DFT results

r2SCAN predicts that Hf6CN in P-31c has a hull distance of 61 meV/atom, an E_coh of 7.08 eV per atom, a Fermi-level density of states of 0.68 per eV per atom, a band-structure Sommerfeld coefficient γ_band of 12.72 mJ/(mol K²), a volumetric mass density of 12.83 g/cm3 and a spin-orbit-corrected formation energy per atom of -0.762 eV per atom.
r2SCAN gives Ni12Al3Sn in P4/mmm, #123 a hull distance of 10 meV/atom, an E_coh of 4.71 eV per atom, a Fermi-level density of states of 0.56 per eV per atom, a band-structure Sommerfeld coefficient γ_band of 21.3 mJ/(mol K²), a volumetric mass density of 8.25 g/cm3 and a spin-orbit-corrected formation energy per atom of -0.342 eV per atom.
r2SCAN predicts that Zr2Co4P3 in P-62m, #189 has a hull distance of 0.0 meV/atom, an E_coh of 5.48 eV per atom, a Fermi-level density of states of 0.37 per eV per atom, a band-structure Sommerfeld coefficient γ_band of 7.83 mJ/(mol K²) and a volumetric mass density of 7.43 g/cm3.
r2SCAN predicts that HfTi3C2 in P-3m1, #164 has a hull distance of 67 meV/atom, an E_coh of 6.63 eV per atom, a Fermi-level density of states of 0.65 per eV per atom, a band-structure Sommerfeld coefficient γ_band of 9.12 mJ/(mol K²), a volumetric mass density of 6.79 g/cm3 and a spin-orbit-corrected formation energy per atom of -0.695 eV per atom.
r2SCAN+rVV10 predicts that TmSb in Fm-3m (remark: 4f levels left out) has a hull distance of 0.0 meV/atom, a Fermi-level density of states of 0.11 per eV per atom, a band-structure Sommerfeld coefficient γ_band of 0.52 mJ/(mol K²), a volumetric mass density of 8.58 g/cm3 and a spin-orbit-corrected formation energy per atom of -1.324 eV per atom.
r2SCAN gives CuTi8N4 in C2/m, #12 a hull distance of 64 meV/atom, an E_coh of 5.94 eV per atom, a Fermi-level density of states of 0.55 per eV per atom, a band-structure Sommerfeld coefficient γ_band of 16.8 mJ/(mol K²) and a volumetric mass density of 5.19 g/cm3.
r2SCAN+U predicts that Rb2V3MoF12 in R-3m, #166 has a hull distance of 12 meV/atom, a Fermi-level density of states of 0.12 per eV per atom, a band-structure Sommerfeld coefficient γ_band of 4.9 mJ/(mol K²) and a volumetric mass density of 3.67 g/cm3.
r2SCAN+rVV10 gives BiSn5Te4 in I4/mmm, #139 a hull distance of 28 meV/atom, an E_coh of 3.19 eV per atom, a Fermi-level density of states of 0.21 per eV per atom, a band-structure Sommerfeld coefficient γ_band of 4.9 mJ/(mol K²), a volumetric mass density of 6.94 g/cm3 and a spin-orbit-corrected formation energy per atom of -0.186 eV per atom.
r2SCAN gives Sc2CS in P63/mmc a hull distance of 7 meV/atom, an E_coh of 6.20 eV per atom, a Fermi-level density of states of 0.015 per eV per atom, a band-structure Sommerfeld coefficient γ_band of 0.16 mJ/(mol K²) and a volumetric mass density of 3.62 g/cm3.
r2SCAN gives AuZn2 in I4/mmm a hull distance of 22 meV/atom, an E_coh of 2.30 eV per atom, a Fermi-level density of states of 0.24 per eV per atom, a band-structure Sommerfeld coefficient γ_band of 1.68 mJ/(mol K²), a volumetric mass density of 11.88 g/cm3 and a spin-orbit-corrected formation energy per atom of -0.187 eV per atom.
r2SCAN predicts that La3NiGa2 in Pnma, #62 has a hull distance of 23 meV/atom, an E_coh of 4.23 eV per atom, a Fermi-level density of states of 0.72 per eV per atom, a band-structure Sommerfeld coefficient γ_band of 10.20 mJ/(mol K²) and a volumetric mass density of 6.41 g/cm3.
r2SCAN predicts that Y6GaSe5 in C2/m, #12 has a hull distance of 0.0 meV/atom, an E_coh of 5.22 eV per atom, a Fermi-level density of states of 0.36 per eV per atom, a band-structure Sommerfeld coefficient γ_band of 10.1 mJ/(mol K²) and a volumetric mass density of 5.65 g/cm3.
r2SCAN gives CaAg2Al3 in P6/mmm, #191 a hull distance of 0.0 meV/atom, an E_coh of 3.40 eV per atom, a Fermi-level density of states of 0.25 per eV per atom, a band-structure Sommerfeld coefficient γ_band of 3.60 mJ/(mol K²) and a volumetric mass density of 4.86 g/cm3.
r2SCAN+rVV10 predicts that Sn4SbTeSe2 in P2/m has a hull distance of 62 meV/atom, an E_coh of 3.32 eV per atom, a Fermi-level density of states of 0.38 per eV per atom, a band-structure Sommerfeld coefficient γ_band of 7.12 mJ/(mol K²), a volumetric mass density of 6.51 g/cm3 and a spin-orbit-corrected formation energy per atom of -0.244 eV per atom.
r2SCAN+rVV10 gives Y2AgBi4 in P-4m2, #115 a hull distance of 95 meV/atom, an E_coh of 3.71 eV per atom, a Fermi-level density of states of 0.44 per eV per atom, a band-structure Sommerfeld coefficient γ_band of 7.35 mJ/(mol K²), a volumetric mass density of 9.37 g/cm3 and a spin-orbit-corrected formation energy per atom of -0.551 eV per atom.
r2SCAN gives Sr2Au5Ge in I4mm, #107 a hull distance of 99 meV/atom, an E_coh of 3.62 eV per atom, a Fermi-level density of states of 0.26 per eV per atom, a band-structure Sommerfeld coefficient γ_band of 4.88 mJ/(mol K²), a volumetric mass density of 10.06 g/cm3 and a spin-orbit-corrected formation energy per atom of -0.541 eV per atom.
r2SCAN predicts that EuAg5In in Pnma, #62 has a hull distance of 0.0 meV/atom, an E_coh of 2.92 eV per atom, a Fermi-level density of states of 0.43 per eV per atom, a band-structure Sommerfeld coefficient γ_band of 7.14 mJ/(mol K²) and a volumetric mass density of 9.15 g/cm3.
r2SCAN predicts that Y4MgCu3 in Pmmm, #47 has a hull distance of 60 meV/atom, an E_coh of 3.88 eV per atom, a Fermi-level density of states of 0.63 per eV per atom, a band-structure Sommerfeld coefficient γ_band of 11.84 mJ/(mol K²) and a volumetric mass density of 5.32 g/cm3.
r2SCAN predicts that Fe2CoAl in Pmmm, #47 has a hull distance of 80 meV/atom, an E_coh of 4.62 eV per atom, a Fermi-level density of states of 0.62 per eV per atom, a band-structure Sommerfeld coefficient γ_band of 5.84 mJ/(mol K²) and a volumetric mass density of 6.96 g/cm3.
r2SCAN predicts that La3Pt2 in R-3 has a hull distance of 11 meV/atom, an E_coh of 5.68 eV per atom, a Fermi-level density of states of 0.89 per eV per atom, a band-structure Sommerfeld coefficient γ_band of 10.45 mJ/(mol K²), a volumetric mass density of 9.59 g/cm3 and a spin-orbit-corrected formation energy per atom of -1.032 eV per atom.
r2SCAN gives BaPt2Sn2 in P21/m, #11 a hull distance of 0.0 meV/atom, an E_coh of 4.85 eV per atom, a Fermi-level density of states of 0.43 per eV per atom, a band-structure Sommerfeld coefficient γ_band of 5.00 mJ/(mol K²), a volumetric mass density of 10.47 g/cm3 and a spin-orbit-corrected formation energy per atom of -0.839 eV per atom.
r2SCAN gives MgHf2Zr3 in P4/mmm, #123 a hull distance of 51 meV/atom, an E_coh of 5.22 eV per atom, a Fermi-level density of states of 1.05 per eV per atom, a band-structure Sommerfeld coefficient γ_band of 14.76 mJ/(mol K²), a volumetric mass density of 7.88 g/cm3 and a spin-orbit-corrected formation energy per atom of 0.023 eV per atom.
r2SCAN predicts that Mg2Zn3Al2 in C2/m, #12 has a hull distance of 117 meV/atom, an E_coh of 2.14 eV per atom, a Fermi-level density of states of 0.30 per eV per atom, a band-structure Sommerfeld coefficient γ_band of 4.90 mJ/(mol K²) and a volumetric mass density of 4.23 g/cm3.
r2SCAN gives HfPtAu in I4mm a hull distance of 6 meV/atom, an E_coh of 6.13 eV per atom, a Fermi-level density of states of 0.31 per eV per atom, a band-structure Sommerfeld coefficient γ_band of 2.22 mJ/(mol K²), a volumetric mass density of 17.85 g/cm3 and a spin-orbit-corrected formation energy per atom of -0.973 eV per atom.